YNiGe2 (space group Cmcm) | r2SCAN+rVV10 | mean ε2 of the transitions between bands from 800 to 2500 nm: 26.9 | mean absorption of a small sphere in water from 700 to 1350 nm: 6.8 μm² per μm³ | mean absorption of a small sphere in water from 400 to 700 nm: 15.5 μm² per μm³
Ni2Al3Ge (space group Pn-3m) | r2SCAN | mean ε2 of the transitions between bands from 800 to 2500 nm: 28.8 | mean absorption of a small sphere in water from 700 to 1350 nm: 4.5 μm² per μm³ | mean absorption of a small sphere in water from 400 to 700 nm: 22.1 μm² per μm³
Hf5Sc5Ge6 (space group Amm2) | r2SCAN | mean ε2 of the transitions between bands from 800 to 2500 nm: 28.5 | mean absorption of a small sphere in water from 700 to 1350 nm: 5.2 μm² per μm³ | mean absorption of a small sphere in water from 400 to 700 nm: 13.1 μm² per μm³
PdCaLi (space group Pnma) | r2SCAN | mean ε2 of the transitions between bands from 800 to 2500 nm: 28.7 | mean absorption of a small sphere in water from 700 to 1350 nm: 7.8 μm² per μm³ | mean absorption of a small sphere in water from 400 to 700 nm: 31.4 μm² per μm³
1T-MoS2 | r2SCAN | mean ε2 of the transitions between bands from 800 to 2500 nm: 26.2 | mean absorption of a small sphere in water from 700 to 1350 nm: 6.6 μm² per μm³ | mean absorption of a small sphere in water from 400 to 700 nm: 18.3 μm² per μm³